Computed values

Formula & Symmetry & Functional & Result \\
\hline
AgCoY$_3$ & P-1 & DFT (r2SCAN) & 4d orbital population per Y atom (occupied states) 2.1; mean energy of the filled yttrium 4d states measured from the Fermi level -1.54 eV; 3d orbital population per Co atom (occupied states) 7.9; mean energy of the filled cobalt 3d states measured from the Fermi level -2.09 eV; 4d orbital population per Ag atom (occupied states) 9.7; mean energy of the filled silver 4d states measured from the Fermi level -5.17 eV \\
Y3Ag2Al3 & Cmcm & DFT (r2SCAN) & 4d orbital population per Y atom (occupied states) 2.0; mean energy of the filled yttrium 4d states measured from the Fermi level -1.77 eV; 4d orbital population per Ag atom (occupied states) 9.7; mean energy of the filled silver 4d states measured from the Fermi level -5.41 eV; 3p orbital population per Al atom (occupied states) 2.6; mean energy of the filled aluminum 3p states measured from the Fermi level -1.97 eV \\
Sn$_3$Sc$_7$N$_2$ & Cmmm & DFT (r2SCAN) & 2p orbital population per N atom (occupied states) 4.2; mean energy of the filled nitrogen 2p states measured from the Fermi level -4.64 eV \\
Pd$_{12}$P$_5$ & I4/m & DFT (r2SCAN) & 4d orbital population per Pd atom (occupied states) 9.1; mean energy of the filled palladium 4d states measured from the Fermi level -3.56 eV; 3p orbital population per P atom (occupied states) 3.5; mean energy of the filled phosphorus 3p states measured from the Fermi level -5.34 eV \\
PuBiO$_4$ & I4$_1$/amd & r²SCAN+U & 6s orbital population per Bi atom (occupied states) 1.7; mean energy of the filled bismuth 6s states measured from the Fermi level -8.11 eV; 6p orbital population per Bi atom (occupied states) 1.2; mean energy of the filled bismuth 6p states measured from the Fermi level -4.42 eV; 6d orbital population per Pu atom (occupied states) 1.3; mean energy of the filled plutonium 6d states measured from the Fermi level -3.92 eV \\
ordered WTe$_{0.5}$S$_{1.5}$ & P-6m2 & r²SCAN+rVV10 & 5d orbital population per W atom (occupied states) 5.0; occupied W 5d band center relative to the valence band maximum -4.26 eV; 5s orbital population per Te atom (occupied states) 1.8; occupied Te 5s band center relative to the valence band maximum -11.71 eV; 5p orbital population per Te atom (occupied states) 4.0; occupied Te 5p band center relative to the valence band maximum -3.81 eV \\
Ru$_5$Nb$_2$GeB$_2$ & P4/mbm & DFT (r2SCAN) & 4p orbital population per Ge atom (occupied states) 2.7; mean energy of the filled germanium 4p states measured from the Fermi level -4.42 eV; 2p orbital population per B atom (occupied states) 2.4; mean energy of the filled boron 2p states measured from the Fermi level -4.57 eV \\
ordered RbIn$_{0.5}$Ga$_{0.5}$F$_3$ & R-3 & DFT (r2SCAN) & 4s orbital population per Ga atom (occupied states) 0.4; occupied Ga 4s band center relative to the valence band maximum -7.36 eV; 4p orbital population per Ga atom (occupied states) 0.6; occupied Ga 4p band center relative to the valence band maximum -5.36 eV; 2p orbital population per F atom (occupied states) 5.6; occupied F 2p band center relative to the valence band maximum -3.99 eV \\